DFT results

Calculations on trigonal ordered HgBe2S1.5Se1.5 (P3m1) with DFT (PBEsol) yield a lowest zone-center optical phonon frequency (negative if imaginary) of 24.69 cm⁻¹.
Calculations on Cu2CdGeS2Se2 (Fmm2) (-3.6% biaxial strain in the (001) plane, other dimensions held) with DFT (r2SCAN) yield a lowest zone-center optical phonon frequency (negative if imaginary) of 40.58 cm⁻¹.
Calculations on Hf3TiRh4As4 (P-43m) with DFT (PBEsol) yield a lowest zone-center optical phonon frequency (negative if imaginary) of 113.0 cm⁻¹.
Calculations on monoclinic Cu2GeS3 (uniaxial strain ε = -0.8% along [001]) with DFT (PBEsol) yield a lowest zone-center optical phonon frequency (negative if imaginary) of 65.12 cm⁻¹.
With DFT (LDA), we obtain for tetragonal PbSe2 (I4/mcm) (under biaxial strain of +0.75% in the (001) plane) a lowest zone-center optical phonon frequency (negative if imaginary) of -49.52 cm⁻¹.
With MACE-MPA-0 (machine-learned potential), we obtain for tetragonal AgCaAsO4 (I-4) a lowest zone-center optical phonon frequency (negative if imaginary) of 43.71 cm⁻¹.
With r²SCAN+D3(BJ), we obtain for trigonal ZrPt2Se6 (P-3m1) (under an applied pressure of 8 GPa) a lowest zone-center optical phonon frequency (negative if imaginary) of 46.69 cm⁻¹.
Calculations on rhombohedral CaCdPH (R-3m) with DFT (r2SCAN) yield a lowest zone-center optical phonon frequency (negative if imaginary) of 72.40 cm⁻¹.
Calculations on tetragonal Sc3Ru2Al (P4/mmm) with DFT (PBEsol) yield a lowest zone-center optical phonon frequency (negative if imaginary) of 110.3 cm⁻¹.
With MEAM (force field), we obtain for D022 VPd3 (I4/mmm) (under biaxial strain of -2% in the (001) plane) a lowest zone-center optical phonon frequency (negative if imaginary) of 155.1 cm⁻¹.
Calculations on BaLa2Se3 (P-3m1) (+3.6% shear strain between [11-20] and [0001]) with DFT (r2SCAN) yield a lowest zone-center optical phonon frequency (negative if imaginary) of 67.24 cm⁻¹.
Calculations on tetragonal Zr2Pd2AlSb (I-42d) with DFT (r2SCAN) yield a lowest zone-center optical phonon frequency (negative if imaginary) of 107.8 cm⁻¹.